crystal; space group; method; unit cell volume (Z = 1) [Å³]
CsScMo₂O₈; P-3m1; MACE-MPA-0 (machine-learned potential); 257.7